Calculated properties

r2SCAN meta-GGA predicts that MnNi2As (P4/mmm, No. 123) (remark: doubtful) has a unit cell volume (Z = 1) of 48.81 Å³. r2SCAN meta-GGA predicts that ZrAuGa2 (P4/mmm, No. 123) has a unit cell volume of 69.85 Å³, a number of formula units Z of 1 and a volume per atom of 17.46 Å³.